Calculated properties

Crystal & Functional & Remark & Result \\
\hline
AlF$_{3}$ (11$\bar{2}$0)/Ge (110), lattice match 2 & r2SCAN+rVV10 & - & work of separation 0.605 J/m²; shortest distance across 2.05 Å; interface dipole 1.81 eV \\
SiGe (110)/SrZnF$_{4}$ (001) & r2SCAN+rVV10 & - & work of separation 1.01 J/m²; shortest distance across 1.69 Å; interface dipole 0.99 eV \\
SnO$_{2}$ (100)/AlGaAs$_{2}$ (100) [zincblende (110)] & r2SCAN+rVV10 & - & work of separation 1.62 J/m²; shortest distance across 1.74 Å; interface dipole 0.477 eV \\
TmIn$_{3}$ (110)/SrHfO$_{3}$ (001) & r2SCAN+rVV10 & this method failed a lab check: work of separation & work of separation 1.69 J/m² \\
AlB$_{2}$ (10$\bar{1}$1)/CuS$_{2}$ (100) & r2SCAN+rVV10 & - & work of separation 1.83 J/m²; shortest distance across 1.86 Å; contact potential -0.796 eV \\
W(110) on Li-ended LiAlO2(101) (γ-LiAlO2 structure) & r2SCAN+rVV10 & this method failed a lab check: a work of adhesion's change between two substrates & work of separation 1.15 J/m²; work of adhesion (at most twice the metal's surface energy) 1.15 J/m²; contact angle 135 degrees \\
Ti$_{3}$AlC$_{2}$ (0001)/InGaP$_{2}$ (100) [zincblende (110)], lattice match 2 & r2SCAN+rVV10 & this method failed a lab check: work of separation & work of separation 3.19 J/m² \\
PtO$_{2}$ (010)/CaF$_{2}$ (110) & r2SCAN+rVV10 & - & work of separation 0.35 J/m²; shortest distance across 2.51 Å; interface dipole 0.16 eV \\
BaH$_{2}$ (001)/MgO (100) & r2SCAN+rVV10 & - & work of separation 0.47 J/m²; shortest distance across 2.16 Å; interface dipole -0.56 eV \\
R-3m Ba3P2O8(0001) on P63mc AlN(11-20) & r2SCAN+rVV10 & - & work of separation 0.662 J/m²; shortest distance across 1.91 Å; interface dipole -3.34 eV \\
Cs$_{2}$GeF$_{6}$ (111)/6H SiC (0001)B & r2SCAN+rVV10 & - & work of separation 0.60 J/m²; shortest distance across 1.82 Å; interface dipole -3.14 eV \\
Cmcm VB(111) on Pnma HfSi(210) & r2SCAN+rVV10 & - & work of separation 3.46 J/m²; shortest distance across 2.06 Å; contact potential 0.53 eV \\
NdGa$_{2}$ (10$\bar{1}$2)/AlF$_{3}$ (11$\bar{2}$0) & r2SCAN+rVV10 & this method failed a lab check: work of separation & work of separation 0.72 J/m² \\
P-6m2 MoC(10-10) on Fm-3m Cu(100) & r2SCAN+rVV10 & - & work of separation 3.61 J/m²; shortest distance across 1.90 Å; contact potential 0.896 eV \\
NiAl (110) deposited on Al-terminated Nb$_{2}$AlC (0001) & r2SCAN+rVV10 & - & work of separation 3.19 J/m²; work of adhesion (at most twice the metal's surface energy) 3.19 J/m²; contact angle 53.3 degrees; spacing 2.11 Å \\
W (110) deposited on PbWO$_{4}$ (101) & r2SCAN+rVV10 & this method failed a lab check: a work of adhesion's change between two substrates & work of separation 0.950 J/m²; work of adhesion (at most twice the metal's surface energy) 0.952 J/m²; contact angle 139 degrees \\
Pm-3m ScAl3(110) on Pnma LaLuO3(100) & r2SCAN+rVV10 & this method failed a lab check: work of separation & work of separation 2.08 J/m² \\
AlAs (110)/Sb$_{2}$S$_{3}$ (100) & r2SCAN+rVV10 & - & work of separation 0.401 J/m²; shortest distance across 2.41 Å; interface dipole 0.735 eV \\
Sm$_{2}$O$_{2}$S (0001)/AlP (111)B, lattice match 3 & r2SCAN+rVV10 & - & work of separation 1.39 J/m²; shortest distance across 1.73 Å; interface dipole -0.347 eV \\
Ta (110)/TiO$_{2}$ (100) [P4$_{2}$/mnm] & r2SCAN+rVV10 & this method failed a lab check: work of separation & work of separation 2.52 J/m² \\
PtP$_{2}$ (100)/InGaN$_{2}$ (100) [wurtzite (11-20)] & r2SCAN+rVV10 & - & work of separation 3.19 J/m²; shortest distance across 1.76 Å; interface dipole 2.30 eV \\
AgGaTe$_{2}$ (101)/V$_{2}$O$_{5}$ (001) & r2SCAN+rVV10 & - & work of separation 0.313 J/m²; shortest distance across 1.94 Å; interface dipole -1.97 eV \\
Mg$_{3}$P$_{2}$ (110)/Li$_{2}$Se (110) & r2SCAN+rVV10 & - & work of separation 1.39 J/m²; shortest distance across 2.46 Å; interface dipole 0.403 eV \\
Cu(001) on TiN(001) (rock salt structure) & r2SCAN+rVV10 & - & work of separation 1.83 J/m²; work of adhesion (at most twice the metal's surface energy) 1.83 J/m²; contact angle 95.4 degrees; spacing 2.34 Å \\
monoclinic BiVO$_{4}$ (010)/Zr$_{3}$GeO$_{8}$ (001) & r2SCAN+rVV10 & - & work of separation 2.06 J/m²; shortest distance across 2.22 Å; interface dipole 0.0996 eV \\
NbIr (110)/HfSe$_{3}$ (001) & r2SCAN+rVV10 & this method failed a lab check: work of separation & work of separation 2.45 J/m² \\
Mo$_{2}$N (001)/MgO (100) & r2SCAN+rVV10 & this method failed a lab check: work of separation & work of separation 2.38 J/m² \\
LaRh$_{2}$ (100)/AgAuF$_{4}$ (100) & r2SCAN+rVV10 & this method failed a lab check: work of separation & work of separation 2.76 J/m² \\
W$_{2}$C (010)/BaAgP (0001) & r2SCAN+rVV10 & this method failed a lab check: work of separation & work of separation 0.97 J/m² \\
InP (110)/RbH (100), lattice match 3 & r2SCAN+rVV10 & - & work of separation 0.630 J/m²; shortest distance across 1.85 Å; interface dipole 2.99 eV \\
YPt$_{3}$ (100)/BeO (11$\bar{2}$0) & r2SCAN+rVV10 & this method failed a lab check: work of separation & work of separation 0.80 J/m² \\
Fm-3m Au(100) on F-43m GaN(100) & r2SCAN+rVV10 & this method failed a lab check: work of separation & work of separation 2.49 J/m² \\